Computed values

r2SCAN+U gives RaEuCuFeO5 (P4mm) a first-neighbor distance r(Fe–O) of 1.85 Å, a first-neighbor distance r(Cu–O) of 1.96 Å, a first-neighbor distance r(Eu–O) of 2.42 Å and a first-neighbor distance r(Ra–O) of 2.79 Å.
r2SCAN+U gives Rb$_2$Ce$_2$Fe$_4$O$_9$ (Cmmm) a first-neighbor distance r(Fe–O) of 1.88 Å, a first-neighbor distance r(Ce–O) of 2.47 Å and a first-neighbor distance r(Rb–O) of 2.83 Å.
DFT (r2SCAN) gives SrAg2GeF8 (P2/m) a first-neighbor distance r(Ge–F) of 1.79 Å, a first-neighbor distance r(Ag–F) of 2.36 Å and a first-neighbor distance r(Sr–F) of 2.44 Å.
DFT (r2SCAN) gives Ti$_6$BeSb$_2$ (P-62m) a first-neighbor distance r(Ti–Be) of 2.41 Å and a first-neighbor distance r(Ti–Sb) of 2.81 Å.
DFT (r2SCAN) gives Ba$_3$Ca(CN$_2$)N$_2$ (Pnma) a first-neighbor distance r(C–N) of 1.23 Å, a first-neighbor distance r(Ca–N) of 2.42 Å and a first-neighbor distance r(Ba–N) of 2.67 Å.
r2SCAN+rVV10 gives Sr2Au2BiAs (P-6m2) a first-neighbor distance r(Au–As) of 2.70 Å, a first-neighbor distance r(Au–Bi) of 2.70 Å and a first-neighbor distance r(Sr–Au) of 3.37 Å.
DFT (r2SCAN) gives ordered AgIn$_{0.5}$Al$_{0.5}$ (P4/mmm) a first-neighbor distance r(Ag–Al) of 2.78 Å and a shortest In–In distance of 2.97 Å.
DFT (r2SCAN) gives Zr$_4$BiSb (I4mm) a first-neighbor distance r(Zr–Sb) of 2.93 Å, a shortest Zr–Zr distance of 2.95 Å and a first-neighbor distance r(Zr–Bi) of 3.00 Å.
DFT (r2SCAN) predicts that Ag6InBi (Pmm2) has a shortest Ag–Ag distance of 2.90 Å, a first-neighbor distance r(Ag–In) of 2.96 Å and a first-neighbor distance r(Ag–Bi) of 3.05 Å.
r2SCAN+U predicts that Sr$_2$CrNpO$_6$ (I4/m) has a first-neighbor distance r(Cr–O) of 1.99 Å, a first-neighbor distance r(Np–O) of 2.10 Å and a first-neighbor distance r(Sr–O) of 2.62 Å.
r2SCAN+rVV10 predicts that SrCaCuTe3 (Cmcm) has a first-neighbor distance r(Cu–Te) of 2.62 Å, a first-neighbor distance r(Ca–Te) of 3.08 Å and a first-neighbor distance r(Sr–Te) of 3.33 Å.
DFT (r2SCAN) gives Ir$_4$Ge$_5$ (P2$_1$/m) a first-neighbor distance r(Ir–Ge) of 2.39 Å.
r2SCAN+rVV10 gives Bi$_3$Te$_4$O$_{10}$Cl$_5$ (C2/m) a first-neighbor distance r(Te–O) of 1.83 Å, a first-neighbor distance r(Bi–O) of 2.20 Å, a first-neighbor distance r(Bi–Cl) of 2.67 Å, a first-neighbor distance r(Te–Cl) of 3.03 Å and a first-neighbor distance r(Cl–O) of 3.18 Å.
DFT (r2SCAN) predicts that La$_2$Pd$_6$GeB (R-3m) has a first-neighbor distance r(Pd–B) of 2.09 Å, a first-neighbor distance r(Pd–Ge) of 2.57 Å and a first-neighbor distance r(La–Pd) of 3.01 Å.
DFT (r2SCAN) predicts that Cu$_2$Au$_4$Al$_3$ (C2/c) has a shortest Cu–Cu distance of 2.50 Å, a first-neighbor distance r(Au–Al) of 2.56 Å and a first-neighbor distance r(Cu–Au) of 2.64 Å.
DFT (r2SCAN) predicts that Ca$_2$IrGa$_{12}$ (P4/mmm) has a shortest Ga–Ga distance of 2.44 Å, a first-neighbor distance r(Ir–Ga) of 2.54 Å and a first-neighbor distance r(Ca–Ga) of 3.15 Å.
DFT (r2SCAN) gives Y4Ni2InGe4 (C2/m) a first-neighbor distance r(Ni–Ge) of 2.37 Å, a first-neighbor distance r(In–Ge) of 2.86 Å and a first-neighbor distance r(Y–Ge) of 2.91 Å.
DFT (r2SCAN) gives Al1 Ce1 Cu4 (Cmmm) a first-neighbor distance r(Cu–Al) of 2.55 Å and a first-neighbor distance r(Ce–Cu) of 2.92 Å.
DFT (r2SCAN) gives LiPaAsO (P4/nmm) a first-neighbor distance r(Pa–O) of 2.35 Å and a first-neighbor distance r(Li–As) of 2.58 Å.
DFT (r2SCAN) predicts that Ca3PdAu8 (R3m) has a shortest Au–Au distance of 2.76 Å, a first-neighbor distance r(Ca–Au) of 3.07 Å and a first-neighbor distance r(Pd–Au) of 3.07 Å.
r2SCAN+rVV10 predicts that Rb$_2$K$_2$CdAs$_2$ (R-3m) has a first-neighbor distance r(Cd–As) of 2.48 Å, a first-neighbor distance r(K–As) of 3.25 Å and a first-neighbor distance r(Rb–As) of 3.54 Å.
DFT (r2SCAN) predicts that MgNbNi4 (F-43m) has a shortest Ni–Ni distance of 2.37 Å, a first-neighbor distance r(Mg–Ni) of 2.78 Å and a first-neighbor distance r(Nb–Ni) of 2.78 Å.
DFT (r2SCAN) gives Mg$_3$Pd (Pnma) a first-neighbor distance r(Mg–Pd) of 2.67 Å.
r2SCAN+rVV10 predicts that AlTi$_4$Te$_8$ (F-43m) has a first-neighbor distance r(Al–Te) of 2.63 Å and a first-neighbor distance r(Ti–Te) of 2.71 Å.
r2SCAN+U predicts that Rb$_2$AgCeBr$_6$ (P2$_1$/c) has a first-neighbor distance r(Ag–Br) of 2.84 Å, a first-neighbor distance r(Ce–Br) of 2.91 Å and a first-neighbor distance r(Rb–Br) of 3.47 Å.
r2SCAN+U predicts that TlHg$_2$MoF$_6$ (Immm) has a first-neighbor distance r(Mo–F) of 1.88 Å, a first-neighbor distance r(Tl–F) of 2.84 Å and a first-neighbor distance r(Hg–F) of 3.16 Å.
r2SCAN+U gives cobalt metaborate (CoB$_2$O$_4$) (C2/c) a first-neighbor distance r(B–O) of 1.44 Å and a first-neighbor distance r(Co–O) of 2.07 Å.
DFT (r2SCAN) gives BaAgSeF (P4/nmm) a first-neighbor distance r(Ba–F) of 2.65 Å and a first-neighbor distance r(Ag–Se) of 2.78 Å.
DFT (r2SCAN) predicts that Cs$_4$RbF$_6$ (R-3c) has a first-neighbor distance r(Rb–F) of 2.69 Å and a first-neighbor distance r(Cs–F) of 2.87 Å.
r2SCAN+rVV10 predicts that FeGa2S4 (P-3m1) has a first-neighbor distance r(Ga–S) of 2.20 Å and a first-neighbor distance r(Fe–S) of 2.46 Å.
r2SCAN+U gives Na$_2$PbUCl$_8$ (P2/m) a first-neighbor distance r(U–Cl) of 2.64 Å, a first-neighbor distance r(Na–Cl) of 2.71 Å and a first-neighbor distance r(Pb–Cl) of 2.77 Å.
r2SCAN+U gives brannerite UTi$_2$O$_6$ a first-neighbor distance r(Ti–O) of 1.87 Å and a first-neighbor distance r(U–O) of 2.24 Å.